Simulation summary

According to PET-OMat-S (machine-learned potential), CuAgGa4As2Te4 [C222] has a volume of the conventional unit cell of 667.6 Å³ and a number of formula units Z of 2.

According to r²SCAN, TiIrCoCu [F-43m, no. 216] has a conventional cell volume of 210.9 Å³, a number of formula units Z of 4 and a volume per atom of 13.18 Å³.

According to HSE06+D3, MgBi2F12 [P-1] has a conventional cell volume of 217.4 Å³ and a number of atoms in the cell of 15.

According to RPBE, wolframite-type scandium orthotantalate [P2/c, no. 13] has a unit cell volume of 145.8 Å³ and a number of formula units Z of 2.

According to PET-OMAD-S (machine-learned potential), Cs2KInBr4 [P2/m, no. 10] has a cell volume V (Z = 1) of 320.9 Å³.

According to PET-MAD-S 1.6 (machine-learned potential), Ga4AlP2As3 [Imm2, no. 44] has a unit cell volume (20 atoms) of 435.7 Å³.

At the optB86b-vdW level, (NO2)H4F5 [I-4, no. 82] shows a cell volume (Z = 2) of 265.9 Å³ and a volume per atom of 11.08 Å³.

At the r2SCAN+rVV10 level, Sr2TeCl2 [P-3m1, no. 164] shows a cell volume V of 158.1 Å³ and a number of atoms in the cell of 5.

According to PET-OMat-S (machine-learned potential), K2MnI5Cl [I4mm, no. 107] has a volume of the conventional unit cell (Z = 2) of 698.7 Å³.

According to GGA-PBE, FeCo2S4 [C2/m, no. 12] has a cell volume of 196.1 Å³ and a number of atoms in the cell of 14.

According to GFN1-xTB (tight binding), In2Ga3As5 [Imm2, no. 44] has a unit cell volume of 491.9 Å³ and a number of formula units Z of 2.

At the GGA-PBEsol level, In2ZrTiF10 [Cm, no. 8] shows a unit cell volume of 556.9 Å³ and a number of formula units Z of 2.